## HfLi2Au2Hg in No. 8
PBEsol results
cell volume V: 208.0 Å³
number of atoms in the cell: 12